First-principles data

| Crystal | Space group | Theory | Result |
|---|---|---|---|
| Sc2C3N6 | R32, #155 | DFT (PBEsol) | unit cell volume (hexagonal axes, Z = 3) 444.3 Å³ |
| Rb4HCl3 | P4/mmm, #123 | DFT (PBEsol) | unit-cell volume (8 atoms) 267.6 Å³ |
| Ti4Mn2Al | R-3m, #166 | r2SCAN meta-GGA | cell volume (hexagonal axes, 21 atoms) 337.9 Å³; volume per atom 16.09 Å³ |
| SrPdGa | P63/mmc, #194 | r2SCAN meta-GGA | volume of the conventional unit cell 147.3 Å³; number of atoms in the cell 6 |